Task: estimate the r²SCAN+SOC result for a neutral In-on-Hf antisite defect (In_Hf) (13-fold site) in Hf6PdIn2 (P-62m) (27-atom host supercell, chemical potentials taken from the elemental phases).
Answer: energy of formation 0.43 eV

Task: estimate the r²SCAN result for a neutral vacant O site (Va_O) in Ca3CuIrO6 (C2/c) (8f site at (0.05, 0.35, 0.04), O-rich conditions).
Answer: energy of formation 3.24 eV

Q: What does PET-MAD-S 1.6 (machine-learned potential) give for a neutral native Zn interstitial (Zn_i) in Ca5MgZn2 (Fmmm) (32-atom host supercell, chemical potentials taken from the elemental phases)?
A: The energy of formation is -0.04 eV.

Task: estimate the MS-PBEl result for a neutral Sr-on-La antisite defect (Sr_La) in SrLaGe4 (I-4m2) (30-atom host supercell, chemical potentials taken from the elemental phases) (remark: doubtful: it includes the strain energy of another functional's geometry).
Answer: energy of formation 0.75 eV

Q: What does optB88-vdW give for a neutral Mg-on-Pt antisite (site 3 of 5) in Mg3Pt12Ag (P4/mmm) (32-atom cell, from the pure elements) (remark: doubtful: it includes the strain energy of another functional's geometry)?
A: The energy of formation is -0.62 eV.

Task: estimate the LDA result for a neutral vacant Mg site (Va_Mg) (next to 3 Se and 1 Te) in MgCd3Se2Te2 (P3m1) (48-atom host supercell, chemical potentials taken from the elemental phases) (remark: doubtful: it includes the strain energy of another functional's geometry).
Answer: energy of formation 4.79 eV

Q: What does MACE-MPA-0 (machine-learned potential) give for a neutral vacant Cr site (Va_Cr) (site 1 of 2) in Cr4SnSe8 (R-3m) (26-atom host supercell, chemical potentials taken from the elemental phases) (remark: doubtful)?
A: The energy of formation is 1.66 eV.

Q: What does GGA-PBEsol give for a neutral native Ir interstitial (Ir_i) in La2Ir3AgGa4 (P-4m2) (30-atom host supercell, chemical potentials taken from the elemental phases)?
A: The energy of formation is 0.99 eV.

Task: estimate the PET-OMAD-S (machine-learned potential) result for a neutral vacant Ba site (Va_Ba) (next to 11 Ba and 1 La) in Ba8La (I4/mmm) (La-rich environment, 27 atoms per supercell) (remark: doubtful: it relaxed to a cell whose proportions differ from the given one's by over 8%).
Answer: energy of formation 0.99 eV

Q: What does WC give for a neutral vacant P site (Va_P) (site 1 of 3) in Ga2Al3N2P3 (P1) (30-atom host supercell, chemical potentials taken from the elemental phases) (remark: doubtful: it includes the strain energy of another functional's geometry)?
A: The energy of formation is 2.74 eV.

Task: estimate the r²SCAN result for a neutral vacant Ca site (Va_Ca) in CaLa5N6 (C2/m) (Ca-rich conditions).
Answer: energy of formation 5.13 eV

Task: estimate the r²SCAN+rVV10 result for a neutral vacant Al site (Va_Al) in Ga7AlSb8 (F-43m) (Al-rich conditions).
Answer: energy of formation 2.21 eV